Calculated properties

compound	symmetry	case	functional	work function [eV]
Mg2SiZn	-	thin film exposing the (010) face, ~8 Å thick, indexed on the ordered crystal's axes, outermost Mg replaced by Cd	AM05	4.2
Sb2ScY	P-3m1	(10-10) surface plane, film 14.5 angstroms in thickness	r²SCAN	4.7
ditantalum silicide	Pnma	(100) surface plane, film 10.1 angstroms in thickness	HSE06	3.7
Ir3LaSi7	R-3c	(11-23) surface plane, terminated by Si over 2 Si	r²SCAN	4.5
TbPt2Sn	P63/mmc	(10-13) surface, ending in half a plane of Sn over TbPt2	r²SCAN	3.9
HNb2	C222	(001) surface plane	r2SCAN+rVV10	4.3
B2NTiV2	Pmmn	(001) surface plane	r²SCAN	3.3
AlN2Zr3	P6_3/mmc	(10-10) surface plane	r²SCAN	3.3
Al2FeNi	Fm-3m	(110) surface plane	r²SCAN	4.8
NiPt5	P4/mmm	(001) surface plane, terminated by Pt over Pt, Pt and Ni	r²SCAN	5.8
AuPtSn2Sr	P4/nmm	(001) surface plane, terminated by Sr over Sn	r²SCAN	2.2
CdPt3	Cmmm	(110) surface plane, terminated by 2 Pt over PtCd	r²SCAN	5.5
CaNb3O8	Cm	(001) surface plane, terminated by 2 O over CaNbO	r²SCAN	4.6
ThZn4	I4/mmm	(112) surface plane, terminated by Zn over ThZn2	r²SCAN	3.8
Rh2MnSb	I4/mmm	(112) surface, ending in Rh2MnSb over Rh2MnSb	r²SCAN	4.4
Mo3NbTi2	Amm2	(010) surface plane, film 8.7 angstroms in thickness	HISS	4.5
NiAs-type titanium monoantimonide	-	(10-12) surface plane, terminated by Sb over 2 Ti	r²SCAN	4.1
Sr2Ca	I4/mmm	(110) surface, 5.8 Å film	r2SCAN+D4	2.5
AuHfLi2Pt2	P4/mmm	(001) surface plane	r²SCAN	4.0
La6CoPb2	Fm-3m	(111) surface, no spin	r²SCAN	2.7
B2 ruthenium monosilicide	-	(210) surface plane	r²SCAN	4.7
Al3AuLa	I4mm	(112) surface plane, terminated by Au over LaAl2	r²SCAN	3.9
RhSnU	P-62m	(10-10) surface plane, terminated by RhSnU over Sn	r²SCAN	3.6
CoFeZr	Imma	(103) surface plane	r²SCAN	3.9
DyCu4Ag	F-43m	(100) surface, ending in half a plane of Cu over Dy	r²SCAN	3.7
Cr3Ge	Pm-3n	(110) surface, ending in Cr over Cr and Cr	r²SCAN	4.0
AgBa6S5	P-3m1	(01-13) surface plane	r2SCAN+rVV10	2.2
AuCuPtTi	I-4m2	(100) surface plane, film 7.8 angstroms in thickness	PBEsol	5.1
CaIn2Pt	Cmcm	(130) surface plane	r²SCAN	3.8
BCuTi	Cmcm	(010) surface plane, terminated by Cu over Cu	r²SCAN	3.8
Zr2NiAs2	P63/mmc	(10-10) surface, ending in As (out of Zr2As) over 2 Zr (out of Zr2As) and Ni2As2	r²SCAN	4.2
Ti4CrSi3	I4/mcm	(110) surface, ending in half a plane of Ti over Cr2Si2	r²SCAN	4.0